Computed values

When YSF(10-10) covered by Au(100) is calculated with r2SCAN+rVV10 (remark: this method failed a lab check: work of separation), the work of separation is 0.593 J/m².